Simulation summary

formula	space group	functional	result
hexagonal WC	P-6m2	r²SCAN+rVV10	unit cell volume (2 atoms) 20.72 Å³
B3AlNAsP2	Pm	DFT-PBEsol	cell volume 97.09 Å³; number of formula units Z 1